According to r2SCAN, CuBSeS (I212121) (at 600 K) has an a-axis κph within one 100 nm crystallite of 2.0 W/m-K, a lattice contribution to the thermal conductivity along b within one grain of size 100 nm of 2.1 W/m-K and a phonon thermal conductivity in the c direction inside one 100 nm grain of 2.1 W/m-K. At the r2SCAN+U level, Ca3FeRhO6 (R-3c, No. 167) (temp. 300 K) shows an a-axis κph within one 100 nm crystallite of 2.9 W/m-K, a lattice contribution to the thermal conductivity along b within one grain of size 100 nm of 2.9 W/m-K and a phonon thermal conductivity in the c direction inside one 100 nm grain of 5.2 W/m-K.